Computed values

formula; symmetry; method; remark; result
orthorhombic Pt₃SiGe; Cmcm; DFT (PBEsol); -; "conventional cell volume 309.8 Å³; number of atoms in the cell 20"
InP; -; PET-OMat-S (machine-learned potential); -; "unit cell volume 211.6 Å³; number of formula units Z 4; volume per atom 26.45 Å³"
monoclinic GeSb₂S₂Te₂; Cm; DFT (PBEsol); -; "cell volume V 784.4 Å³; number of formula units Z 4; volume per atom 28.01 Å³"
orthorhombic Ta₂PtS₅; Cmcm; r2SCAN+rVV10; -; unit cell volume (32 atoms) 658.9 Å³
CaTiF6; Fm-3m; r2SCAN meta-GGA; -; "unit cell volume 563.1 Å³; number of formula units Z 4; volume per atom 17.60 Å³"
monoclinic Ba₂SrTeO₆; C2/m; HSE06 hybrid DFT; -; "unit-cell volume (20 atoms) 316.6 Å³; volume per atom 15.83 Å³"
Cs2VF6; I4/mmm; r2SCAN+U; -; "cell volume V 363.4 Å³; number of atoms in the cell 18"
In4TeS3; Pm; PET-OMAD-S (machine-learned potential); doubtful: it relaxed to a cell whose proportions differ from the given one's by over 8%; "volume of the conventional unit cell 202.6 Å³; number of atoms in the cell 8"
tetragonal RbGaO₂; I4̄2d; DFT (PBEsol); -; cell volume V (16 atoms) 257.5 Å³
tetragonal Ba₂CuInO₃S; P4/nmm; r2SCAN meta-GGA; -; "cell volume V 284.9 Å³; number of atoms in the cell 16"
Sr3LaP3; C2; r2SCAN meta-GGA; -; "conventional cell volume 784.8 Å³; number of atoms in the cell 28"
tetragonal InAlSb₂; P4̄m2; DFT (PBEsol); -; "unit cell volume 127.3 Å³; number of formula units Z 1"
TaNb5C6; P-6; DFT (PBEsol); -; "conventional cell volume 143.1 Å³; number of formula units Z 1"
tetragonal MgZnO₂; P4/mmm; revPBE+D3(BJ); -; cell volume V (4 atoms) 38.30 Å³
orthorhombic Fe₃Co₄Pt; Cmmm; DFT (PBEsol); -; "unit cell volume (16 atoms) 185.6 Å³; volume per atom 11.60 Å³"
rhombohedral HgIn₄As₄S; R3m; SevenNet-l3i5+D3(BJ) (machine-learned potential); -; "unit cell volume (hexagonal axes) 845.4 Å³; number of formula units Z 3"
rock salt SnTe; -; DFT-LDA; -; "cell volume V (Z = 4) 240.1 Å³; volume per atom 30.01 Å³"
orthorhombic PbGeO₃; Pmmn; DFT-LDA; -; cell volume (10 atoms) 130.5 Å³
beta-LiGaO₂; -; r2SCAN meta-GGA; -; "volume of the unit cell 172.2 Å³; number of atoms in the cell 16; volume per atom 10.76 Å³"
trigonal V₂Re; P3̄m1; r2SCAN meta-GGA; -; cell volume (3 atoms) 40.80 Å³
tetragonal Zr₂TaC₃; I4/mmm; DFT (PBEsol); -; "volume of the unit cell 144.7 Å³; number of atoms in the cell 12"
orthorhombic KCaLaF₆; Cmcm; r2SCAN meta-GGA; -; unit-cell volume (Z = 4) 564.5 Å³
Se2I2BrCl; P1; rVV10; -; unit cell volume (6 atoms) 216.9 Å³
monoclinic Zr₈C₃N₂; C2/m; r2SCAN meta-GGA; -; cell volume (Z = 2) 407.2 Å³
monoclinic InAsSe₃; P2₁/m; r2SCAN+rVV10; -; "cell volume 245.7 Å³; number of atoms in the cell 10"
trigonal MgSnTeO₆; P312; r2SCAN meta-GGA; -; "volume of the unit cell 105.8 Å³; number of formula units Z 1; volume per atom 11.75 Å³"
rutile CrO2; P42/mnm; r2SCANh; -; "unit cell volume 55.98 Å³; number of formula units Z 2"
Heusler Pd₂HfIn; -; RPBE; -; "conventional cell volume (16 atoms) 294.7 Å³; volume per atom 18.42 Å³"
rhombohedral Cs₂Zn₃N₂S; R3̄m; r2SCAN meta-GGA; -; cell volume (hexagonal axes, Z = 3) 556.6 Å³
paraelectric SbSI; Pnma; r2SCAN+D3(BJ); -; volume of the conventional unit cell (12 atoms) 361.4 Å³
rhombohedral Lu₄Ti₃O₁₂; R3̄; rev-vdW-DF2; -; "unit cell volume (hexagonal axes) 632.2 Å³; number of formula units Z 3"
monoclinic Tl₂HfTe₃; P2₁/m; r2SCAN+rVV10; -; "unit cell volume 396.7 Å³; number of atoms in the cell 12"